DFT (r2SCAN) predicts that rhombohedral Al3 Ca2 Pd1 (space group R-3m) has a lightness (L*) of 84, an a* value of -5, a yellowness (b*) of 5 and a C* of 7.
DFT (PBEsol) gives trigonal Mo4 Nb3 W2 (space group P-3m1) a G_VRH of 108.9 GPa, an isotropic Young's modulus in the Voigt–Reuss–Hill (VRH) scheme of 286.4 GPa, a second-order elastic constant C11 of 401.1 GPa, a second-order elastic constant C12 of 175.8 GPa, a second-order elastic constant C13 of 203.2 GPa and a second-order elastic constant C33 of 353.8 GPa.